Computed values

* SnRb2P2 (space group Ibam): strained cells' stresses (r2SCAN+rVV10) longitudinal modulus used as AMSET input 35 GPa
* ThCaRb2O4 (space group P2/m), +3.6% biaxial strain in the (010) plane: r2SCAN strain energy Es 19.75 meV/atom, average in-plane stress (tensile positive) 4.498 GPa
* La2AuSb4 (space group P-4m2): r2SCAN+rVV10 DOS(EF) (with SOC) 0.43 per eV per atom
* iron-cobalt-silicon-phosphorus metallic glass (44 at.% Fe, 17 at.% Co, 14 at.% Si and 25 at.% P): r2SCAN (remark: a learned potential made the glass; this method failed its lab check) phononic thermal conductivity kph at 300 K 0.75 W/m-K
* Li2Mg3Pt2Ga (space group P-4m2): r2SCAN intensity reflection coefficient at 450 nm 51 %, intensity reflection coefficient at 550 nm 76 %, intensity reflection coefficient at 633 nm 82 %, intensity reflection coefficient at 650 nm 83 %
* HgCuSeBr (space group Pmma), vacant selenium site: r2SCAN+rVV10 with HSE06 band edges (remark: further charges may be stable) (0/2-) CTL above the VBM 1.56 eV, (0/2-) CTL below the CBM 0.26 eV
* Hg2CuBaF8 (space group P-1): HSE06 maximum absolute site-projected moment within Cu spheres 0.80 μB
* Al2PtNi5 (space group Pbam): r2SCAN 3d-projected local density of states at the Fermi level per eV per nickel atom 0.56, 5d-projected local density of states at the Fermi level per eV per platinum atom 0.24, 3p-projected local density of states at the Fermi level per eV per aluminum atom 0.13
* Ga2Sr3N4 (space group Pnna): r2SCAN volume 16.1 Å^3/atom
* HP3-SiS2, n-type carriers: r2SCAN + spin-orbit coupling maximum PF/τ at 300 K 11 ×10¹⁰ W/(m K² s), maximum PF/τ at 600 K 34 ×10¹⁰ W/(m K² s), maximum PF/τ at 900 K 61 ×10¹⁰ W/(m K² s)
* nickel-iron-tantalum-phosphorus metallic glass (32 at.% Ni, 30 at.% Fe, 20 at.% Ta and 18 at.% P): r2SCAN (remark: a learned potential made the glass) harmonic cV at 500 K 0.312 kJ/(kg K), harmonic cV at 600 K 0.315 kJ/(kg K)
* NaCuHfSe3 (space group Pnma): r2SCAN + spin-orbit coupling spin splitting of the valence band 0.00 meV, valence-band spin-splitting strength αv 0.00 eV Å, conduction band spin-splitting energy 0.00 meV, spin-splitting strength α in the conduction band 0.00 eV Å
* Cs2PaI5Cl (space group I4mm): r2SCAN+rVV10 shortest Pa–Cl distance 2.60 angstrom, shortest Pa–I distance 3.01 angstrom, shortest Cs–I distance 4.10 angstrom
* A15 GaMo3 (space group Pm-3n): r2SCAN modulus of rigidity (G) 127 GPa, modulus of elasticity 326 GPa
* Sr3Ga3Ge2TaO14 (space group P321): HSE06 theoretical band gap 5.34 eV
* SmHgW2O8 (space group P-1): r2SCAN+rVV10 volume 14.4 Å^3/atom
* Ba6Ge2Br3Cl (space group C2/m): HSE06 theoretical band gap 0.11 eV
* Zn11AuY (space group C2/m): r2SCAN with the coupling to phonons electronic heat capacity coefficient γel (r2SCAN functional) 10.70 mJ/(mol K²)
* Au2BaS2 (space group I41/amd): PBEsol, with HSE06's band energies relative contribution of acoustic phonons to the resistivity for conduction electrons, to the nearest 5 per cent 0.00 %, τm (electrons) 10 fs, μn from full matrix elements, maximum over axes 52 cm²/(V s), thermopower magnitude at an electron density of 10¹⁸ cm⁻³ from the same model 480 μV/K, electron density-of-states effective mass (HSE06) 0.91 m0, μe ⊥ c (tetragonal, trigonal or hexagonal) 29 cm²/(V s)
* Pd3Mg2Si (space group R-3m), neutral palladium on the silicon site, 24-atom cell, from the pure elements: PET-MAD-S 1.6 (machine-learned potential) defect formation energy 1.28 eV
* Rh4SnAs3 (space group Pm): r2SCAN unscreened free-carrier plasma energy ħω_p 2.81 eV, unscreened plasma energy (minimum over polarisation directions) 2.22 eV, lowest bulk plasmon energy 20.12 eV, solar energy absorption of an opaque layer 49 %, daylight transmission at 10 nm thickness 22 %, hyperbolic window width 0.00 eV
* FeI3O9 (space group P63), at 600 K: r2SCAN cubic-to-harmonic force ratio in percent at classical thermal displacements 24, percentage share of four-phonon interactions in the scattering of heat-conducting phonons 17, percentage contribution of tunneling to thermal conductivity 48
* Fe4ScB (space group P6/mmm): r2SCAN plasma frequency ωp 3.59 eV, root-mean-square Fermi velocity 4.03 ×10⁵ m/s, electrical resistivity times electron MFP 17.8 ×10⁻¹⁶ Ω m², minimum plasma energy ħω_p 2.79 eV, maximum plasma frequency 4.81 eV, best-axis ρλ 12.2 ×10⁻¹⁶ Ω m²
* In2MgLa3 (space group P-3m1): r2SCAN shortest La–In distance 3.34 angstrom, shortest La–Mg distance 3.43 angstrom